DFT results

r²SCAN predicts that Ca1 Ga6 Sc5 (space group C2/m) has an energy above hull (E_hull) of 69 meV/atom, a cohesive energy per atom of 3.86 eV atom⁻¹, a density of states at the Fermi energy of 0.49 per eV per atom, a bare Sommerfeld coefficient of 14.0 mJ/(mol K²) and a calculated density of 4.88 g/cm3.
r²SCAN predicts that Fe2 Mn1 Ni1 (space group I4/mmm) has an energy above hull (E_hull) of 146 meV/atom, a cohesive energy per atom of 4.30 eV atom⁻¹, a density of states at the Fermi energy of 0.64 per eV per atom, a bare Sommerfeld coefficient of 6.04 mJ/(mol K²) and a calculated density of 7.96 g/cm3.
PBEsol+DMFT gives NbCuCo4 (space group F-43m) an electronic specific heat coefficient C_el/T of 47.058 mJ/(mol K²).
r²SCAN gives Li2 O2 (space group P42/mnm) a phonon entropy at 50 K of 2.4 J/(mol K), a phonon entropy at 100 K of 12.4 J/(mol K), a phonon entropy at 200 K of 38.8 J/(mol K), a phonon entropy at 298 K of 64.0 J/(mol K), a phonon entropy at 600 K of 121.2 J/(mol K) and a phonon entropy at 1000 K of 169.2 J/(mol K). Experiment gives Li2 O2 (P63/mmc) a standard entropy of 13.5 cal/(mol K) (298 K).
PBEsol+DMFT gives Nb2WCN2 (space group Amm2) an electronic specific heat coefficient C_el/T of 3.192 mJ/(mol K²).
PET-OMAD-S (machine-learned potential) gives Ru1 Zr1 (space group R-3m) an α_V/3 (300 K) of 6.699 10⁻⁶/K, an average Grüneisen parameter at room temperature of 1.594, an isobaric heat capacity at room temperature of 47.46 J/(mol K) and an entropy at 298.15 K of 62.98 J/(mol K).
PBEsol+DMFT gives Al3 Co1 Cu1 (space group R3m) an electronic specific heat coefficient C_el/T of 10.915 mJ/(mol K²).
r²SCAN gives Ge4 Hf5 (space group Pnma) a constant-volume heat capacity at 50 K of 72.0 J/(mol K), a constant-volume heat capacity at 100 K of 152.1 J/(mol K), a constant-volume heat capacity at 200 K of 200.7 J/(mol K), a constant-volume heat capacity at 298 K of 213.3 J/(mol K), a constant-volume heat capacity at 600 K of 221.4 J/(mol K) and a constant-volume heat capacity at 1000 K of 223.2 J/(mol K).
PBEsol+DMFT predicts that V1 W2 (space group I4/mmm) has an electronic specific heat coefficient C_el/T of 3.258 mJ/(mol K²).
r²SCAN predicts that Ir3 Sn1 Te5 (space group P2/m) has an energy above hull (E_hull) of 12 meV/atom, a cohesive energy per atom of 4.35 eV atom⁻¹, a density of states at the Fermi energy of 0.40 per eV per atom, a bare Sommerfeld coefficient of 8.46 mJ/(mol K²), a calculated density of 10.36 g/cm3 and a formation energy per atom including spin-orbit coupling of -0.333 eV atom⁻¹.
r²SCAN gives Ca1 Mg2 Zn1 (space group P4/nmm) an energy above hull (E_hull) of 39 meV/atom, a cohesive energy per atom of 1.88 eV atom⁻¹, a density of states at the Fermi energy of 0.48 per eV per atom, a bare Sommerfeld coefficient of 4.52 mJ/(mol K²) and a calculated density of 2.62 g/cm3.
r²SCAN+rVV10 gives In0.42Zn0.35Ga0.23O1.325 glass (remark: a learned potential made the glass) a phonon entropy at room temperature of 2.67 k_B per atom and an E_ZPE of 61.3 meV/atom.